Calculated properties

[r²SCAN shifted to the HSE06 gap] Li2SrMgCl6 (space group R3, rhombohedral): long-wavelength index of refraction = 1.69, high-frequency dielectric constant = 2.84, index of refraction at 589 nm = 1.71, long-wavelength Δn = 0.006, birefringence at 589 nm = 0.007, Abbe's number = 49